Computed values

- Au2Zn (C2/m): DFT (PBEsol) volume of the conventional unit cell (6 atoms) 95.17 Å³
- Co2ZrGe2 (I4/mmm): r2SCAN meta-GGA cell volume (10 atoms) 143.7 Å³, volume per atom 14.37 Å³
- AlBP2 (#156): DFT (PBEsol) unit cell volume (4 atoms) 63.03 Å³
- CaSe2 (#33): HSE06 hybrid DFT unit-cell volume (12 atoms) 317.5 Å³
- ScTi2Pd3 (#65): r2SCAN meta-GGA unit cell volume (24 atoms) 396.5 Å³
- MgSc2AlZr2N6 (#12): r2SCAN meta-GGA volume of the unit cell 264.2 Å³, number of atoms in the cell 24
- elpasolite Cs2NaScF6: r2SCAN meta-GGA cell volume V (Z = 4) 685.6 Å³, volume per atom 17.14 Å³
- α-Bi2SeO5 (#39): rVV10 unit cell volume 1051 Å³, number of atoms in the cell 64
- In3Ga3AlBN8 (#8): PET-MAD-S 1.6 (machine-learned potential) unit-cell volume 386.5 Å³, number of formula units Z 2
- CaZnGeH (#129): DFT (PBEsol) unit cell volume (Z = 2) 124.2 Å³, volume per atom 15.52 Å³
- UB2 (P6/mmm): r2SCAN meta-GGA volume of the conventional unit cell 33.42 Å³, number of atoms in the cell 3
- CuAuZn5 (Imma): r2SCAN meta-GGA unit-cell volume (28 atoms) 416.9 Å³
- TiNb2C2 (R-3m): r²SCAN+D3(BJ)+SOC unit cell volume (hexagonal axes) 185.5 Å³, number of formula units Z 3, volume per atom 12.37 Å³
- BaLaPd2P2 (#164): DFT (PBEsol) volume of the conventional unit cell 131.7 Å³, number of formula units Z 1, volume per atom 21.95 Å³
- TaV3Pt8Ni4 (#23): r2SCAN meta-GGA cell volume V (32 atoms) 442.3 Å³
- Ba4BiI5 (Immm): r²SCAN+rVV10 conventional cell volume (Z = 2) 965.6 Å³
- Bi2ZnO2Cl4 (P-4m2): r²SCAN+rVV10 unit-cell volume (9 atoms) 184.2 Å³
- Ba2YInSe5 (#2): r²SCAN+rVV10 unit cell volume 542.9 Å³, number of formula units Z 2
- TlGaSe2 (I4/mcm): DFT-LDA cell volume 388.3 Å³, number of formula units Z 4
- YRhZnCd3 (R3m): SOGGA unit cell volume (hexagonal axes) 331.2 Å³, number of formula units Z 3
- CaZrMn4Si4 (#123): r2SCAN meta-GGA unit cell volume (Z = 1) 152.9 Å³
- PbHgZnS3 (#5): DFT (PBEsol) volume of the conventional unit cell 533.0 Å³, number of formula units Z 4
- Cu2HgSiTe4 (#42): DFT-LDA volume of the unit cell (32 atoms) 865.0 Å³
- SrAu5Zn (#119): mBEEF conventional cell volume 269.6 Å³, number of atoms in the cell 14